Task: estimate the r2SCAN, harmonic result for P4ON6 (Pnnm).
Answer: lowest optical phonon at Γ (negative if imaginary) by r2SCAN 80 cm⁻¹, highest phonon at Γ without the LO shift by r2SCAN 1440 cm⁻¹, lowest phonon among the waves that double the cell (negative if imaginary) by r2SCAN -42 cm⁻¹, most imaginary phonon (negative, or 0 if there is none) by r2SCAN -42 cm⁻¹ and top of the phonon spectrum by r2SCAN 1498 cm⁻¹